r²SCAN+rVV10 run on monoclinic Ga2O3 finished: total magnetic moment per formula unit = 0.00 μB
r²SCAN+U run on greenalite (Fe3H4O9Si2) (P31m) (remark: the magnetic order is undecided) finished: total magnetic moment per formula unit = 12.00 μB
r²SCAN+rVV10 run on La2ZnNiS6 (P21/c) finished: total magnetic moment per formula unit = 0.00 μB
r²SCAN+U run on monoclinic CaLaMnNbO6 (Pc) finished: total magnetic moment per formula unit = 0.00 μB
r²SCAN run on Ca2RhIr3Sb4 (P-4m2) finished: total magnetic moment per formula unit = 0.44 μB
r²SCAN+U run on orthorhombic AlCa2FeO5 (Ima2) finished: total magnetic moment per formula unit = 0.00 μB
r²SCAN run on cubic AgO6RbTa2 (Fm-3m) finished: total magnetic moment per formula unit = 0.00 μB
r²SCAN run on tetragonal CaGd4N4O (I4/m) finished: total magnetic moment per formula unit = 28.0 μB
GGA-PBE run on Mn2IrAu (P4/mmm) (remark: not the ground state) finished: total magnetic moment per formula unit = 7.2 μB
r²SCAN run on L12 Pt3Sn (Pm-3m) finished: total magnetic moment per formula unit = 0.00 μB
r²SCAN+rVV10 run on orthorhombic As2O9W2 (Pmn2_1) finished: total magnetic moment per formula unit = 0.00 μB
r²SCAN+rVV10 run on cubic AlBi4In3 (P-43m) finished: total magnetic moment per formula unit = 0.00 μB
r²SCAN+rVV10 run on wurtzite SeZn (P6_3mc) finished: total magnetic moment per formula unit = 0.00 μB
r²SCAN run on orthorhombic CoCu3Ru3 (Imm2) (remark: another spin order may be lower) finished: total magnetic moment per formula unit = 3.57 μB
r²SCAN+rVV10 run on tetragonal CdMgS4Zn2 (I-4) finished: total magnetic moment per formula unit = 0.00 μB
r²SCAN0 run on tetragonal BeTe4Zn3 (I-42m) finished: total magnetic moment per formula unit = 0.00 μB
r²SCAN run on rhombohedral BiO12Y6 (R-3) finished: total magnetic moment per formula unit = 1.00 μB
r²SCAN run on orthorhombic As3Co2FeMn3 (Amm2) finished: total magnetic moment per formula unit = 12.95 μB
GGA-PBE run on NdIr3B2 (P6/mmm) (remark: other calculations of this phase find no net moment) finished: total magnetic moment per formula unit = 3.34 μB
r²SCAN run on monoclinic Br6Cs3Y (P2_1/c) finished: total magnetic moment per formula unit = 0.00 μB
r²SCAN+rVV10 run on tetragonal GaMg7 (P4/mmm) finished: total magnetic moment per formula unit = 0.00 μB
r²SCAN run on orthorhombic B4Co5Ni3 (Amm2) (remark: other calculations of this phase find no net moment) finished: total magnetic moment per formula unit = 7.26 μB
HISS run on tetragonal Ga4Mn2Sc (I4/mmm) (remark: other calculations of this phase find no net moment) finished: total magnetic moment per formula unit = 7.68 μB
r²SCAN run on Th5GeS4 (Immm) finished: total magnetic moment per formula unit = 0.00 μB
optB88-vdW run on cubic perovskite BaRuO3 (Pm-3m) finished: total magnetic moment per formula unit = 1.31 μB
TPSS run on monoclinic TaTe4V (P2/m) (remark: other calculations of this phase find no net moment) finished: total magnetic moment per formula unit = 1.51 μB
r²SCAN run on monoclinic Dy2O2Te (C2/c) (remark: 4f moments left out) finished: total magnetic moment per formula unit = 0.00 μB
r²SCAN+U run on orthorhombic Ga2MnMoO8 (Cmmm) finished: total magnetic moment per formula unit = 0.00 μB
r²SCAN+U+rVV10 run on monoclinic Cl4CsMnTl (P2_1/m) finished: total magnetic moment per formula unit = 0.00 μB
r²SCAN run on Ca2Pd2Ge (P4/mbm) finished: total magnetic moment per formula unit = 0.00 μB
GGA-PBEsol run on orthorhombic O13Sb6 (Imm2) finished: total magnetic moment per formula unit = 0.00 μB
r²SCAN run on cubic MnPd2Sn (Fm-3m) finished: total magnetic moment per formula unit = 4.41 μB